First-principles data

inverse spinel nickel gallate [Imma] was studied in derived from displacements and Berry phases for the dielectric response (r2SCAN+U), where its ω_min of the polar optical modes equals 155 cm^-1.